Simulation summary

At the r2SCAN meta-GGA level, the (010) surface of CsLaZnTe3 (Cmcm) shows a valence band maximum below the vacuum level of 3.36 eV.
At the HSE06 hybrid DFT level, the (511) Ca3Zr2O7 surface (Cmcm, orthorhombic) (top layer 5 O, then 2 O, from the bulk band edges) shows a valence band maximum below the vacuum level of 6.74 eV.
At the r2SCAN meta-GGA level, the (01-12) BiAuO2 surface (R-3m, rhombohedral) shows a valence band maximum below the vacuum level of 4.60 eV.
According to HSE06 hybrid DFT, the (21-34) Y3IrO6 surface (R-3, rhombohedral) (top layer YO2, then YIrO2, from the bulk band edges) has a valence band maximum below the vacuum level of 4.38 eV.
At the HSE06 hybrid DFT level, the (010) PbZrO3 surface (Cm, monoclinic) (top layer Pb2O2, then O, from the bulk band edges) shows a valence band maximum below the vacuum level of 5.76 eV.
According to HSE06 hybrid DFT, the (100) Ni2Ge3O8 surface (C2/m, monoclinic) (4.7 Å film) has a valence band maximum below the vacuum level of 6.93 eV.
At the HSE06 hybrid DFT level, the (011) C6H6CuN5 surface (Pmmn, orthorhombic) (top layer 3 H (out of CuH5), then C, N (out of C2NH), C, C2H (out of C2NH), 2 N, N, a half layer of C, CuH2 (out of CuH5) and C, from the bulk band edges) shows a valence band maximum below the vacuum level of 4.78 eV.
According to r2SCAN meta-GGA, the (132) surface of ZnBe2S3 (Fdd2) (ending in ZnBe2S3 over ZnBe2S3, from the bulk band edges) has a valence band maximum below the vacuum level of 6.56 eV.
At the TM level, the (100) HgZnSeTe surface (Pmn21, orthorhombic) (8.5 Å film) shows a valence band maximum below the vacuum level of 5.28 eV.
According to HSE06 hybrid DFT, the (110) surface of La5Si3N9 (Cmce) (ending in half a plane of La4N4 over La, from the bulk band edges) has a valence band maximum below the vacuum level of 2.92 eV.
According to HSE06 hybrid DFT, the (100) (NH4)2PaF7 surface (P21/c, monoclinic) (top layer H, then a half layer of H2F2 and N, from the bulk band edges) has a valence band maximum below the vacuum level of 9.44 eV.
According to HSE06 hybrid DFT, the (100) SrYScTe4 surface (P2/m, monoclinic) (top layer a half layer of Sc, then Te, from the bulk band edges) has a valence band maximum below the vacuum level of 4.23 eV.
At the r2SCAN meta-GGA level, the (110) Y7ScO12 surface (C2/c, monoclinic) (top layer YO3, then Y2O3, from the bulk band edges) shows a valence band maximum below the vacuum level of 5.05 eV.
According to HSE06 hybrid DFT, the (011) CrVMoO7 surface (P-1, triclinic) (top layer O, then O, V and O, from the bulk band edges) has a valence band maximum below the vacuum level of 9.30 eV.
According to r2SCAN meta-GGA, the (010) face of edgarbaileyite (Hg6Si2O7) has a valence band maximum below the vacuum level of 5.86 eV.
At the r2SCAN meta-GGA level, the (110) FeNbO4 surface (P-421m, tetragonal) shows a valence band maximum below the vacuum level of 7.18 eV.